First-principles data

## Rb2CoS2 [Ibam]
r2SCAN+rVV10 results
S_vib(50 K): 31.5 J/(mol K)
S_vib(100 K): 80.0 J/(mol K)
S_vib(200 K): 149.5 J/(mol K)
S_vib(298 K): 195.5 J/(mol K)
S_vib(600 K): 280.0 J/(mol K)
S_vib(1000 K): 343.0 J/(mol K)

## Sn2CoCu4Ag [Pmm2], +1% biaxial strain in the (010) plane
PBEsol+DMFT results
γel: 25.464 mJ/(mol K²)

## RhMnV6 [Amm2]
DFT-r2SCAN results
E_above_hull: 49 meV per atom
cohesive energy: 4.79 eV/atom
total density of states (TDOS) at EF: 0.56 per eV per atom
γ_band: 10.64 mJ/(mol K²)
ρ: 7.45 g cm⁻³

## NiTi4N2 [Cmcm]
DFT-r2SCAN results
E_above_hull: 0.0 meV per atom
cohesive energy: 6.04 eV/atom
total density of states (TDOS) at EF: 0.58 per eV per atom
γ_band: 9.59 mJ/(mol K²)
ρ: 5.61 g cm⁻³

## CoAl2 [Fm-3m]
DFT-PBEsol results
αV/3 (300 K): 9.275 ppm/°C
mean Gruneisen parameter ⟨γ⟩ (300 K): 1.363
heat capacity at constant pressure (300 K): 68.61 J/(mol K)
S(298.15 K): 74.88 J/(mol K)

## GaTi3C [P2/m]
DFT-r2SCAN results
E_above_hull: 112 meV per atom
cohesive energy: 5.55 eV/atom
total density of states (TDOS) at EF: 0.56 per eV per atom
γ_band: 6.60 mJ/(mol K²)
ρ: 5.19 g cm⁻³

## thorium hexaboride (ThB6) [Pm-3m]
DFT-r2SCAN results
E_above_hull: 0.0 meV per atom
cohesive energy: 6.68 eV/atom
total density of states (TDOS) at EF: 0.20 per eV per atom
γ_band: 3.29 mJ/(mol K²)
ρ: 7.11 g cm⁻³
formation energy E_f calculated with spin–orbit coupling (SOC): -0.519 eV/atom
measured: cohesive energy 6.26 eV per atom (cubic, atomization energy from thermochemical data at 298 K), Sommerfeld coefficient 4.802 mJ/(mol K²), density 7.1 g/cm³ (given as specific gravity), formation enthalpy -66 kcal/mol (cubic, D2_1 type, 298 K)

## Ag3RbSe2 [C2/m]
DFT-r2SCAN results
S_vib(50 K): 73.2 J/(mol K)
S_vib(100 K): 150.6 J/(mol K)
S_vib(200 K): 246.0 J/(mol K)
S_vib(298 K): 303.6 J/(mol K)
S_vib(600 K): 407.4 J/(mol K)
S_vib(1000 K): 483.6 J/(mol K)